Within BEEF-vdW, rhombohedral vanadium zirconium tin selenide (VZrSnSe6) (space group R3, No. 146) is found to have an E_form of -0.69 eV/atom.
zinc-blende AlAs (110) (AlAs termination above AlAs, from the bulk band edges) was studied in HSE, where its surface electron affinity (EA) equals 3.69 eV. Experiment gives AlAs (zincblende, F-43m) a surface electron affinity of 3.5 eV (298 K).
BaZr4Te8 (space group R-3m) was studied in r2SCAN+rVV10, where its position of the reflectivity dip equals 530 nm and its reflectance at the dip minimum equals 18 %.
monoclinic KEuSiS4 (space group P2_1, No. 4) (temperature: 300 K) was studied in r²SCAN, where its lattice thermal conductivity κ_L of an individual 100 nm crystallite along the a axis equals 0.81 W/mK, its single-grain lattice thermal conductivity κ_l (b axis, 100 nm grain) equals 0.64 W/mK and its lattice contribution to the thermal conductivity along c within one grain of size 100 nm equals 0.37 W/mK.
Within r2SCAN + spin-orbit coupling, Mg2MnPd5 (space group Pbam) is found to have a magnetocrystalline anisotropy energy per unit volume of 0.028 MJ/m³ and a magnetocrystalline anisotropy energy of 0.021 meV per magnetic atom.
Within GGA-PBEsol, Nb4CoSi (space group P4/mcc) is found to have a weighted surface energy of the Wulff shape of 2.696 J m-2, a flatness of the equilibrium crystal habit of 1.02, a particle elongation (Gibbs–Wulff construction) of 1, a sphericity (Wulff construction) of 0.97 and a 5 nm particle formation energy of -0.068 eV/atom.
monoclinic sodium calcium protactinium sulfide (Na2Ca3PaS6) (space group C2/m, No. 12) was studied in r2SCAN shifted to the HSE06 gap, where its calculated energy difference ΔE (absorption onset minus band gap) equals 0.15 eV, its direct absorption edge (α = 10 μm⁻¹) equals 4.77 eV, its direct absorption coefficient at 589 nm equals 0.00 per μm and its ideal solar cell efficiency for a 0.5 μm thick absorber with direct absorption only equals 10.2 %.
tetragonal Rb2FeIF6 (space group I4/mmm, No. 139) was studied in r2SCAN+U shifted to the HSE06 gap, where its refractive index at 589 nm (E ⊥ c) equals 1.55 and its refractive index for 589 nm light polarised parallel to the c-axis equals 1.71.
Within r2SCAN + spin-orbit coupling, ZnIr2Se4 (space group Fd-3m) (remark: The undoped crystal's own electrons and holes change the coefficient by 10 μV/K or more up to 10¹⁸ per cm³ at 600 K and up to 10¹⁹ at 900 K, and the second set's often at heavier doping and lower temperature too. Those values, of which some even have their sign reversed, hang on the gap, and on giving electrons and holes the same relaxation time. r2SCAN usually makes a gap too narrow. HSE06 gives these bands a gap of 1.59 eV) is found to have an undoped thermopower S at 600 K with relaxation time inversely proportional to the DOS of -740 uV/K and an undoped thermopower S at 900 K with relaxation time inversely proportional to the DOS of -490 uV/K.
trigonal lanthanum rhodium bismuth antimonide (La3Rh4Bi2Sb2) (space group P-3m1, No. 164) was studied in r²SCAN, where its position of the reflectivity dip equals 610 nm and its reflectance at the dip minimum equals 45 %.
Within r2SCAN+rVV10 shifted to the HSE06 gap, tetragonal Rb2PtI4Br2 (space group I4/mmm, No. 139) is found to have a refractive index at 589 nm (E ⊥ c) of 3.09 and a refractive index for 589 nm light polarised parallel to the c-axis of 2.56.
cubic intermetallic Au2TiAl (space group Fm-3m, No. 225) was studied in r²SCAN, where its reflectivity at 450 nm equals 57 %, its reflectivity at 550 nm equals 40 %, its reflectivity at 633 nm equals 40 % and its reflectivity at 650 nm equals 41 %.
Within r²SCAN, orthorhombic lead lutetium copper selenide (PbLuCuSe3) (space group Cmcm, No. 63) is found to have a Cu 3d electron count per atom (filled states) of 9.7, a barycentre of the filled part of the Cu 3d band referenced to the valence band edge E_v of -1.97 eV, a Se 4p electron count per atom (filled states) of 4.7 and a barycentre of the filled part of the Se 4p band referenced to the valence band edge E_v of -2.88 eV.
Within HSEsol, monoclinic Hg2Zn2STe3 (space group Pm, No. 6) (P = 2 GPa) is found to have a calculated smallest direct gap of 0.185 eV.
monoclinic gallium vanadium oxide (GaV2O5) (space group C2/c, No. 15) was studied in r2SCAN+U, where its antiferromagnetic ordering temperature equals 83 K, its mean-field transition temperature T_MF equals 176 K, its Weiss temperature equals 54 K, its magnon bandwidth W equals 119 meV, its speed of the fastest magnons equals 7.0 km s⁻¹ and its minimum magnon velocity v_min equals 3.5 km s⁻¹.
Within GGA-PBEsol, LaMnIn5 (space group P4/mmm) is found to have a density of states within about 0.4 eV of the Fermi energy of 0.620 states/eV per atom, a spin polarisation near the Fermi level of -28.64 % and a largest local spin magnetic moment μ_spin of 3.080 μ_B.